Simulation summary

Crystal; Symmetry; Theory; Result
Sc3NiRh2; P4/mmm; r2SCAN; "bare conduction-electron plasma energy Ep 4.85 eV; smallest principal Drude plasma energy ħω_p 4.24 eV; position of the lowest plasmon resonance 11.65 eV; localized surface plasmon resonance quality factor −ε1/ε2 at 633 nm 0.49; total solar absorptance of an opaque surface 41 %; VLT (10 nm film) 49 %"
Ca3Rh2Ga9; Immm; r2SCAN; "bare conduction-electron plasma energy Ep 3.55 eV; smallest principal Drude plasma energy ħω_p 2.74 eV; position of the lowest plasmon resonance 14.34 eV; localized surface plasmon resonance quality factor −ε1/ε2 at 633 nm 0.05; total solar absorptance of an opaque surface 42 %; VLT (10 nm film) 21 %"
SrNi2Cu4; I4/mmm; r2SCAN; "bare conduction-electron plasma energy Ep 3.66 eV; smallest principal Drude plasma energy ħω_p 2.97 eV; position of the lowest plasmon resonance 8.71 eV; localized surface plasmon resonance quality factor −ε1/ε2 at 633 nm 0.24; total solar absorptance of an opaque surface 39 %; VLT (10 nm film) 25 %"
La2Pd5Zn5; Pmmm; r2SCAN; "bare conduction-electron plasma energy Ep 4.58 eV; smallest principal Drude plasma energy ħω_p 3.61 eV; position of the lowest plasmon resonance 11.11 eV; localized surface plasmon resonance quality factor −ε1/ε2 at 633 nm 0.59; total solar absorptance of an opaque surface 35 %; VLT (10 nm film) 40 %"
V12Al3C8; P63/mcm; r2SCAN; "bare conduction-electron plasma energy Ep 2.73 eV; smallest principal Drude plasma energy ħω_p 1.10 eV; position of the lowest plasmon resonance 12.99 eV; total solar absorptance of an opaque surface 46 %; VLT (10 nm film) 21 %; spectral width of the hyperbolic regime 0.00 eV"
Sr3Mg2Bi4; C2/m; r²SCAN+rVV10; "bare conduction-electron plasma energy Ep 1.62 eV; smallest principal Drude plasma energy ħω_p 0.81 eV; position of the lowest plasmon resonance 11.24 eV; total solar absorptance of an opaque surface 65 %; VLT (10 nm film) 36 %; spectral width of the hyperbolic regime 0.17 eV"
Y3TaRu4; P4/mmm; r2SCAN; "bare conduction-electron plasma energy Ep 5.05 eV; smallest principal Drude plasma energy ħω_p 4.14 eV; position of the lowest plasmon resonance 11.82 eV; total solar absorptance of an opaque surface 44 %; VLT (10 nm film) 28 %; spectral width of the hyperbolic regime 0.00 eV"
UGeSe; I4/mmm; r2SCAN; "bare conduction-electron plasma energy Ep 1.55 eV; smallest principal Drude plasma energy ħω_p 0.92 eV; position of the lowest plasmon resonance 17.76 eV; total solar absorptance of an opaque surface 53 %; VLT (10 nm film) 42 %; spectral width of the hyperbolic regime 0.00 eV"
LaNi8P2; C2/m; r2SCAN; "bare conduction-electron plasma energy Ep 3.11 eV; smallest principal Drude plasma energy ħω_p 2.50 eV; position of the lowest plasmon resonance 15.89 eV; localized surface plasmon resonance quality factor −ε1/ε2 at 633 nm 0.27; total solar absorptance of an opaque surface 39 %; VLT (10 nm film) 25 %"
Mg2RhIn3; Pmma; r2SCAN; "bare conduction-electron plasma energy Ep 4.42 eV; smallest principal Drude plasma energy ħω_p 3.66 eV; position of the lowest plasmon resonance 12.41 eV; localized surface plasmon resonance quality factor −ε1/ε2 at 633 nm 0.16; total solar absorptance of an opaque surface 36 %; VLT (10 nm film) 15 %"
LaPd4Bi4; I4/m; r²SCAN+rVV10; "bare conduction-electron plasma energy Ep 3.22 eV; smallest principal Drude plasma energy ħω_p 2.75 eV; position of the lowest plasmon resonance 10.79 eV; localized surface plasmon resonance quality factor −ε1/ε2 at 633 nm 0.02; total solar absorptance of an opaque surface 44 %; VLT (10 nm film) 27 %"
TiZn4; Imma; r2SCAN; "bare conduction-electron plasma energy Ep 3.76 eV; smallest principal Drude plasma energy ħω_p 3.51 eV; position of the lowest plasmon resonance 14.02 eV; localized surface plasmon resonance quality factor −ε1/ε2 at 633 nm 0.03; total solar absorptance of an opaque surface 46 %; VLT (10 nm film) 30 %"
La2YIn9; P4/mmm; r2SCAN; "bare conduction-electron plasma energy Ep 5.33 eV; position of the lowest plasmon resonance 11.90 eV; localized surface plasmon resonance quality factor −ε1/ε2 at 633 nm 0.76; total solar absorptance of an opaque surface 28 %; VLT (10 nm film) 19 %; spectral width of the hyperbolic regime 0.00 eV"
La2Pt4AuSb3; P-4m2; r2SCAN; "bare conduction-electron plasma energy Ep 3.64 eV; smallest principal Drude plasma energy ħω_p 2.14 eV; position of the lowest plasmon resonance 12.39 eV; total solar absorptance of an opaque surface 47 %; VLT (10 nm film) 27 %; spectral width of the hyperbolic regime 0.00 eV"
Mg3Ag4Ga; Immm; r2SCAN; "bare conduction-electron plasma energy Ep 7.37 eV; smallest principal Drude plasma energy ħω_p 7.05 eV; position of the lowest plasmon resonance 9.33 eV; localized surface plasmon resonance quality factor −ε1/ε2 at 633 nm 1.2; total solar absorptance of an opaque surface 19 %; VLT (10 nm film) 23 %"
Lu3Ir3Ga8; Immm; r2SCAN; "bare conduction-electron plasma energy Ep 3.17 eV; smallest principal Drude plasma energy ħω_p 2.38 eV; position of the lowest plasmon resonance 15.53 eV; total solar absorptance of an opaque surface 46 %; VLT (10 nm film) 23 %; spectral width of the hyperbolic regime 0.00 eV"
Li6Mg3Zn; P21/m; r2SCAN; "bare conduction-electron plasma energy Ep 5.59 eV; smallest principal Drude plasma energy ħω_p 5.16 eV; position of the lowest plasmon resonance 9.98 eV; localized surface plasmon resonance quality factor −ε1/ε2 at 633 nm 0.94; total solar absorptance of an opaque surface 19 %; VLT (10 nm film) 33 %"
ThRe4Si2; Pnnm; r2SCAN; "bare conduction-electron plasma energy Ep 1.99 eV; smallest principal Drude plasma energy ħω_p 1.05 eV; position of the lowest plasmon resonance 20.12 eV; total solar absorptance of an opaque surface 48 %; VLT (10 nm film) 18 %; spectral width of the hyperbolic regime 0.00 eV"
BaScOsO6; P312; r2SCAN; "bare conduction-electron plasma energy Ep 0.55 eV; smallest principal Drude plasma energy ħω_p 0.50 eV; position of the lowest plasmon resonance 4.08 eV; optical transparency window width ΔE above the plasmon 0.32 eV; total solar absorptance of an opaque surface 80 %; VLT (10 nm film) 76 %"
Mo3Mn; Pm-3n; r2SCAN; "bare conduction-electron plasma energy Ep 2.47 eV; position of the lowest plasmon resonance 11.07 eV; localized surface plasmon resonance quality factor −ε1/ε2 at 633 nm 0.23; total solar absorptance of an opaque surface 32 %; VLT (10 nm film) 12 %; average imaginary part of the interband relative permittivity (800–2500 nm) 80"
Cu2In2Sn; C2/c; r2SCAN; "bare conduction-electron plasma energy Ep 5.67 eV; smallest principal Drude plasma energy ħω_p 4.97 eV; position of the lowest plasmon resonance 12.22 eV; localized surface plasmon resonance quality factor −ε1/ε2 at 633 nm 0.95; total solar absorptance of an opaque surface 22 %; VLT (10 nm film) 14 %"
Ba2RhZn4; I4/mmm; r2SCAN; "bare conduction-electron plasma energy Ep 2.52 eV; smallest principal Drude plasma energy ħω_p 2.39 eV; position of the lowest plasmon resonance 10.15 eV; total solar absorptance of an opaque surface 57 %; VLT (10 nm film) 48 %; spectral width of the hyperbolic regime 0.00 eV"
TiTa5Mn6; Cmmm; r2SCAN; "bare conduction-electron plasma energy Ep 4.71 eV; smallest principal Drude plasma energy ħω_p 4.59 eV; position of the lowest plasmon resonance 22.26 eV; total solar absorptance of an opaque surface 44 %; VLT (10 nm film) 10 %; spectral width of the hyperbolic regime 0.00 eV"
La2Rh4SnAs3; P-4m2; r2SCAN; "bare conduction-electron plasma energy Ep 3.44 eV; smallest principal Drude plasma energy ħω_p 2.78 eV; position of the lowest plasmon resonance 14.22 eV; localized surface plasmon resonance quality factor −ε1/ε2 at 633 nm 0.00; total solar absorptance of an opaque surface 47 %; VLT (10 nm film) 33 %"